{"formula": "monoclinic ordered Cs0.5K1.5CdSn", "sg": "Pm, monoclinic", "xc": "HSE06", "calculated least direct gap [eV]": 0.70, "calculated band gap with spin-orbit coupling [eV]": 0.43, "calculated least direct gap with spin-orbit coupling [eV]": 0.70}
{"formula": "InAsSe3", "sg": "C2/m", "xc": "HSE06", "calculated least direct gap [eV]": 0.88, "calculated band gap with spin-orbit coupling [eV]": 0.87}
{"formula": "monoclinic AmTiSiO5", "sg": "Cc, monoclinic", "xc": "HSE06", "calculated least direct gap [eV]": 1.10}
{"formula": "monoclinic Tl2ReI2Cl4", "sg": "C2/m, monoclinic", "xc": "HSE06", "calculated least direct gap [eV]": 2.45}
{"formula": "rhombohedral Na3Cr3SnSe8", "sg": "R-3m, rhombohedral", "xc": "r2SCAN", "calculated least direct gap [eV]": 0.37, "calculated band gap with spin-orbit coupling [eV]": 0.15}
{"formula": "MnGa2Br6Cl2", "sg": "C2/m", "xc": "r2SCAN+U+rVV10", "calculated least direct gap [eV]": 3.35}
{"formula": "CaFe3O5", "sg": "Cmcm", "xc": "r2SCAN+U", "calculated least direct gap [eV]": 1.51}
{"formula": "post-perovskite CaPtO3", "xc": "HSE06", "calculated least direct gap [eV]": 3.21}